Calculated properties

Task: estimate the PBEsol result for Cd5Be3Se6Te2 (space group R3m).
Answer: volume of the unit cell (hexagonal axes) 1206 Å³ and number of formula units Z 3